With r2SCAN+U shifted to the HSE06 gap, we obtain for rubidium calcium iron fluoride (Rb$_2$CaFeF$_6$) in I4/mmm a direct absorption onset at α = 1 μm⁻¹ of 6.72 eV, a calculated absorption onset energy minus bandgap of 2.76 eV, a direct absorption onset at α = 10 μm⁻¹ of 8.51 eV, a direct-transition absorption coefficient α(589 nm) of 0.00 per μm and an ideal solar cell efficiency η (thickness L = 0.5 μm, direct absorption) of 0.0 %.
Calculations on C$_{12}$H$_{19}$BiCl$_2$N$_2$ in P$\bar{1}$ with r2SCAN+rVV10 shifted to the HSE06 gap yield a direct absorption onset at α = 1 μm⁻¹ of 4.74 eV, a calculated absorption onset energy minus bandgap of 0.08 eV, a direct absorption onset at α = 10 μm⁻¹ of 4.89 eV, a direct-transition absorption coefficient α(589 nm) of 0.00 per μm and an ideal solar cell efficiency η (thickness L = 0.5 μm, direct absorption) of 0.0 %.
Calculations on copper titanium oxide (CuTiO$_3$) in P$\bar{1}$ with r2SCAN shifted to the HSE06 gap yield a direct absorption onset at α = 1 μm⁻¹ of 3.71 eV, a calculated absorption onset energy minus bandgap of 0.32 eV, a direct absorption onset at α = 10 μm⁻¹ of 3.87 eV, a direct-transition absorption coefficient α(589 nm) of 0.00 per μm and an ideal solar cell efficiency η (thickness L = 0.5 μm, direct absorption) of 0.5 %.
Calculations on Na$_2$Mg(SeO$_4$)$_2$·2H$_2$O in P$\bar{1}$ with r2SCAN shifted to the HSE06 gap yield a direct absorption onset at α = 1 μm⁻¹ of 6.38 eV, a calculated absorption onset energy minus bandgap of 0.47 eV, a direct absorption onset at α = 10 μm⁻¹ of 6.97 eV, a direct-transition absorption coefficient α(589 nm) of 0.00 per μm and an ideal solar cell efficiency η (thickness L = 0.5 μm, direct absorption) of 0.0 %.
With r2SCAN+U shifted to the HSE06 gap, we obtain for tantalum vanadium oxide (TaVO$_4$) in I4$_1$md a direct absorption onset at α = 1 μm⁻¹ of 2.85 eV, a calculated absorption onset energy minus bandgap of 0.04 eV, a direct absorption onset at α = 10 μm⁻¹ of 2.93 eV, a direct-transition absorption coefficient α(589 nm) of 0.00 per μm and an ideal solar cell efficiency η (thickness L = 0.5 μm, direct absorption) of 5.9 %.
With r2SCAN+U+rVV10 shifted to the HSE06 gap, we obtain for Fe$_3$(SO$_4$)$_2$(OH)$_5$·2H$_2$O in P1 a direct absorption onset at α = 1 μm⁻¹ of 3.81 eV, a calculated absorption onset energy minus bandgap of 0.08 eV, a direct absorption onset at α = 10 μm⁻¹ of 4.23 eV, a direct-transition absorption coefficient α(589 nm) of 0.00 per μm and an ideal solar cell efficiency η (thickness L = 0.5 μm, direct absorption) of 0.3 %.
With r2SCAN shifted to the HSE06 gap, we obtain for GaInO$_6$Te in P$\bar{3}$1c a direct absorption onset at α = 1 μm⁻¹ of 3.69 eV, a calculated absorption onset energy minus bandgap of 0.29 eV, a direct absorption onset at α = 10 μm⁻¹ of 5.46 eV, a direct-transition absorption coefficient α(589 nm) of 0.00 per μm and an ideal solar cell efficiency η (thickness L = 0.5 μm, direct absorption) of 0.5 %.
With r2SCAN+rVV10 shifted to the HSE06 gap, we obtain for F$_6$HfHg$_3$Te$_2$ in P$\bar{3}$m1 a direct absorption onset at α = 1 μm⁻¹ of 3.54 eV, a calculated absorption onset energy minus bandgap of 0.23 eV, a direct absorption onset at α = 10 μm⁻¹ of 3.63 eV, a direct-transition absorption coefficient α(589 nm) of 0.00 per μm and an ideal solar cell efficiency η (thickness L = 0.5 μm, direct absorption) of 1.0 %.
Calculations on orthorhombic CrO$_4$Pb with r2SCAN shifted to the HSE06 gap yield a direct absorption onset at α = 1 μm⁻¹ of 3.09 eV, a calculated absorption onset energy minus bandgap of 0.17 eV, a direct absorption onset at α = 10 μm⁻¹ of 3.37 eV, a direct-transition absorption coefficient α(589 nm) of 0.00 per μm and an ideal solar cell efficiency η (thickness L = 0.5 μm, direct absorption) of 3.9 %.
Calculations on Na2HPO4 in P21/c with r2SCAN shifted to the HSE06 gap yield a direct absorption onset at α = 1 μm⁻¹ of 7.53 eV, a calculated absorption onset energy minus bandgap of 0.77 eV, a direct absorption onset at α = 10 μm⁻¹ of 8.46 eV, a direct-transition absorption coefficient α(589 nm) of 0.00 per μm and an ideal solar cell efficiency η (thickness L = 0.5 μm, direct absorption) of 0.0 %.
With r2SCAN shifted to the HSE06 gap, we obtain for LiNdGeO4 in Pbcn (remark: 4f levels left out) a direct absorption onset at α = 1 μm⁻¹ of 6.19 eV, a calculated absorption onset energy minus bandgap of 0.09 eV, a direct absorption onset at α = 10 μm⁻¹ of 6.71 eV, a direct-transition absorption coefficient α(589 nm) of 0.00 per μm and an ideal solar cell efficiency η (thickness L = 0.5 μm, direct absorption) of 0.0 %.
Calculations on RbMn2PuCl8 in R32 with r2SCAN+U+rVV10 shifted to the HSE06 gap yield a direct absorption onset at α = 1 μm⁻¹ of 3.61 eV, a calculated absorption onset energy minus bandgap of 0.26 eV, a direct absorption onset at α = 10 μm⁻¹ of 6.28 eV, a direct-transition absorption coefficient α(589 nm) of 0.00 per μm and an ideal solar cell efficiency η (thickness L = 0.5 μm, direct absorption) of 0.3 %.
With r2SCAN+rVV10 shifted to the HSE06 gap, we obtain for CePmO2I2 in P4mm a direct absorption onset at α = 1 μm⁻¹ of 3.77 eV, a direct absorption onset at α = 10 μm⁻¹ of 6.88 eV and a direct-transition absorption coefficient α(589 nm) of 0.00 per μm.
Calculations on barium zirconium tin oxide (Ba$_3$ZrSn$_2$O$_9$) in P$\bar{3}$m1 with r2SCAN shifted to the HSE06 gap yield a direct absorption onset at α = 1 μm⁻¹ of 4.91 eV, a calculated absorption onset energy minus bandgap of 0.43 eV, a direct absorption onset at α = 10 μm⁻¹ of 5.62 eV, a direct-transition absorption coefficient α(589 nm) of 0.00 per μm and an ideal solar cell efficiency η (thickness L = 0.5 μm, direct absorption) of 0.0 %.
With r2SCAN shifted to the HSE06 gap, we obtain for K$_3$O$_7$Si$_2$Tm in P6$_3$/mcm (remark: 4f levels left out) a direct absorption onset at α = 1 μm⁻¹ of 6.43 eV, a calculated absorption onset energy minus bandgap of 1.03 eV, a direct absorption onset at α = 10 μm⁻¹ of 7.31 eV, a direct-transition absorption coefficient α(589 nm) of 0.00 per μm and an ideal solar cell efficiency η (thickness L = 0.5 μm, direct absorption) of 0.0 %.
Calculations on Cs3PtH5 in P4/mbm with r2SCAN shifted to the HSE06 gap yield a direct absorption onset at α = 1 μm⁻¹ of 3.99 eV, a calculated absorption onset energy minus bandgap of 0.94 eV, a direct absorption onset at α = 10 μm⁻¹ of 4.14 eV, a direct-transition absorption coefficient α(589 nm) of 0.00 per μm and an ideal solar cell efficiency η (thickness L = 0.5 μm, direct absorption) of 0.3 %.